DFT results

Formula, Space group, lab value, Method, Formation energy from the elements [eV/atom]
SbIn3Te6, P2_1/m, -, PBEsol, -0.19
P4S3 (phosphorus sesquisulfide), Pnma, "P4S3 (orthorhombic, Pnma): formation enthalpy = -154.4 kJ/mol (298 K)", r2SCAN+rVV10, -0.15